Calculated properties

## Sc3Zn in Pm-3m
RPBE results
conventional cell volume (Z = 1): 88.82 Å³

## CrIrCo2 in Cmcm
r2SCAN meta-GGA results
remark: doubtful
conventional cell volume: 194.4 Å³
number of atoms in the cell: 16

## CsScTeSe in P-3m1
r2SCAN+rVV10 results
conventional cell volume (8 atoms): 255.8 Å³

## Pt2PdCoSi4 in Pm
revPBE results
conventional cell volume: 116.6 Å³
number of formula units Z: 1
volume per atom: 14.58 Å³